Computed values

Mg17Zn11Si in Cm, no. 8 by DFT (r2SCAN) => E above hull 57 meV per atom, cohesive energy E_c 1.78 eV atom⁻¹, total density of states (TDOS) at E_F 0.34 per eV per atom, band-structure Sommerfeld coefficient γ_band 23.5 mJ/(mol K²), crystal density 3.66 g/cm³
MnNi4Pt5 in Pmmm, no. 47 by DFT (r2SCAN) => E above hull 32 meV per atom, cohesive energy E_c 5.26 eV atom⁻¹, total density of states (TDOS) at E_F 0.91 per eV per atom, band-structure Sommerfeld coefficient γ_band 21.3 mJ/(mol K²), crystal density 15.63 g/cm³, formation energy per atom including spin-orbit coupling -0.225 eV atom⁻¹
Sr8PtAu2N in P2/m, no. 10 by DFT (r2SCAN) => E above hull 52 meV per atom, cohesive energy E_c 3.24 eV atom⁻¹, total density of states (TDOS) at E_F 0.49 per eV per atom, band-structure Sommerfeld coefficient γ_band 13.8 mJ/(mol K²), crystal density 4.97 g/cm³, formation energy per atom including spin-orbit coupling -0.584 eV atom⁻¹
Ta4Fe7Si6 in Im-3m, no. 229 by DFT (r2SCAN) => E above hull 104 meV per atom, cohesive energy E_c 5.78 eV atom⁻¹, total density of states (TDOS) at E_F 0.27 per eV per atom, band-structure Sommerfeld coefficient γ_band 10.9 mJ/(mol K²), crystal density 9.85 g/cm³, formation energy per atom including spin-orbit coupling -0.341 eV atom⁻¹
Ru2Si3 in Pbcn by r²SCAN, harmonic, at constant volume => harmonic heat capacity C_V at 298 K (r2SCAN) 106.0 J/(mol K)
CePuRh2P2 in P-3m1, no. 164 by DFT (r2SCAN) => E above hull 0.0 meV per atom, cohesive energy E_c 5.46 eV atom⁻¹, total density of states (TDOS) at E_F 0.44 per eV per atom, band-structure Sommerfeld coefficient γ_band 6.30 mJ/(mol K²), crystal density 9.64 g/cm³, formation energy per atom including spin-orbit coupling -1.322 eV atom⁻¹
W2VSe6 in C2/m, no. 12 by PBEsol+DMFT => electronic specific heat coefficient 27.279 mJ/(mol K²)
BaMg2In2 in P4/mmm, no. 123 by DFT (r2SCAN) => E above hull 51 meV per atom, cohesive energy E_c 2.42 eV atom⁻¹, total density of states (TDOS) at E_F 0.46 per eV per atom, band-structure Sommerfeld coefficient γ_band 5.40 mJ/(mol K²), crystal density 4.56 g/cm³